* La6RuPt in P2_1/m, no. 11: r²SCAN total spin moment per formula unit 1.16 μB
* Ba3P2 in I-42d, no. 122: r²SCAN+rVV10 total magnetic moment 0.00 μB per formula unit
* GdNdO2 in R-3m, no. 166: PBEsol (remark: another spin order may be lower) total spin moment per formula unit 10.47 μB
* Co3Cu2 in P-3m1, no. 164: r²SCAN (remark: another spin order may be lower) magnetic moment per formula unit 5.14 μB
* Ti2NbCu2Zn2 in C2/m, no. 12: r²SCAN net magnetic moment 0.00 μB/formula unit
* Th2ScH6 in P-3m1, no. 164: r²SCAN+rVV10 net moment 0.00 μB/formula unit
* paramontroseite VO2: LDA total spin moment per formula unit 1.00 μB
* Cu2CdZnO4 in Cm, no. 8: PBE (remark: another spin order may be lower) total spin moment per formula unit 1.21 μB
* AgAlCr4S8 in F-43m: r²SCAN magnetic moment 0.00 μB per formula unit
* W4B in I-4m2, no. 119: r²SCAN magnetic moment 0.00 μB/formula unit
* Bi3RuO7 in C222_1, no. 20: r²SCAN net moment m per formula unit 0.00 μB
* ZrCu2Al5 in I4/mmm, no. 139: r²SCAN magnetic moment per formula unit 0.00 μB
* ScCu in Pnma: r²SCAN magnetic moment 0.00 μB/formula unit
* CuRu3O12 in R3c, no. 161: r²SCAN total magnetic moment 1.00 μB per formula unit
* MgMnSn in P4/nmm, no. 129: PBEsol total spin moment 0.00 μB/formula unit
* Ca3MnN4 in Pmn2_1, no. 31: r²SCAN total spin moment 1.00 μB/formula unit
* CaCu2O2 in I4_1/amd, no. 141: r²SCAN+rVV10 total spin moment 0.00 μB/formula unit
* Sr4PdCu3 in P-6m2: r²SCAN magnetic moment 0.00 μB/formula unit
* NaMg4P3 in R-3m: r²SCAN net magnetic moment 0.00 μB per formula unit
* Mo4CrMn3 in P4/mmm: PBEsol total spin moment 0.00 μB/formula unit
* CaMnS2O8 in C2/m, no. 12: HSE06 (remark: other calculations of this phase find no net moment) magnetic moment per formula unit 5.00 μB
* L12 Fe3Ga: PBEsol net moment m per formula unit 6.86 μB
* Ba5Nb2O9(O2) in C2/c, no. 15: r²SCAN net moment m per formula unit 0.00 μB
* CrTi6C4Zr in P-6m2, no. 187: PBEsol (remark: another spin order may be lower) total magnetic moment 2.31 μB/formula unit
* Cu2HgSnTeSe3 in Cm, no. 8: r²SCAN total magnetic moment 0.00 μB per formula unit
* PdNi4 in R-3m, no. 166: r²SCAN magnetic moment 3.38 μB/formula unit
* Fe2Rh5Pt in I4/mmm, no. 139: BLYP+SOC total spin moment 7.60 μB per formula unit
* Tm6RuZn5 in Cmmm, no. 65: r²SCAN (remark: 4f moments left out) total magnetic moment 0.00 μB/formula unit
* WMnFe3Ge in Amm2, no. 38: r²SCAN+rVV10 (remark: the magnetic order is undecided) magnetic moment per formula unit 0.00 μB
* Al3B8 in Fmmm, no. 69: PBEsol magnetic moment 0.00 μB per formula unit
* PO2 in Pnma: HSE06 total spin moment per formula unit 0.00 μB
* BaGa2Te4 in P422, no. 89: r²SCAN+rVV10 net magnetic moment 0.00 μB/formula unit